## cubic SrTiO3, Ni replacing Sr
HSE06 hybrid DFT results
remark: The perfect crystal gains by a distortion that a defect or a carrier set off in another calculation, so it is probably unstable at 0 K, and these numbers are for the undistorted form
ZPL of the conduction-band-to-defect transition (initial charge state +1): 2.20 eV
relaxation energy E_rel (electron capture, initial charge +1): 1.91 eV

## Ni(NO3)2·2H2O [P21/c]
r2SCAN+U+rVV10 results
one-dimensional rms displacement of Ni atoms at 298 K: 0.094 Å
one-dimensional rms displacement of N atoms at 298 K: 0.103 Å
one-dimensional rms displacement of H atoms at 298 K: 0.206 Å
one-dimensional rms displacement of O atoms at 298 K: 0.123 Å